Calculated properties

crystal & space group & functional & result \\
\hline
tetragonal Co$_5$Ni$_2$Pt$_2$Ru & P4mm, tetragonal & PET-OMat-S (machine-learned potential) & volume of the conventional unit cell 123.5 Å³; number of formula units Z 1 \\
orthorhombic AgCuO & Cmme, orthorhombic & PET-OMAD-S (machine-learned potential) & volume of the conventional unit cell 178.1 Å³; number of atoms in the cell 12; volume per atom 14.84 Å³ \\
orthorhombic MgO$_2$Zn & Pmc2$_1$, orthorhombic & DFT-PBE & volume of the conventional unit cell 98.01 Å³; number of formula units Z 2; volume per atom 12.25 Å³ \\
tetragonal Ba$_3$OTe$_2$ & P4/nmm, tetragonal & DFT-r2SCAN & unit-cell volume (12 atoms) 474.6 Å³ \\
Mg2Pd & P6222 & DFT-PBEsol & volume of the conventional unit cell (Z = 6) 336.0 Å³; volume per atom 18.66 Å³ \\
rhombohedral ordered Sc$_{0.5}$In$_{0.5}$N & R$\bar{3}$m, rhombohedral & PET-OMAD-S+D3(BJ) (machine-learned potential) & unit cell volume (hexagonal axes) 138.7 Å³; number of atoms in the cell 12 \\
KTiO3 & C2/m & MACE-MPA-0 (machine-learned potential) & unit-cell volume (Z = 4) 256.9 Å³ \\
cubic FLuS & P2$_1$3, cubic & DFT-r2SCAN & unit-cell volume (Z = 4) 213.6 Å³ \\
orthorhombic C$_{12}$H$_{14}$N$_4$O$_4$ & Fdd2, orthorhombic & r2SCAN+rVV10 & unit cell volume (272 atoms) 2413 Å³ \\
YAcO2Cl2 & Imma & DFT-r2SCAN & conventional cell volume (24 atoms) 473.0 Å³ \\
tetragonal O$_2$Sn & I$\bar{4}$, tetragonal & DFT-PBEsol & cell volume 572.7 Å³; number of formula units Z 8 \\
YScV2O6 & P-3m1 & DFT-PBE & unit cell volume (10 atoms) 120.0 Å³; volume per atom 12.00 Å³ \\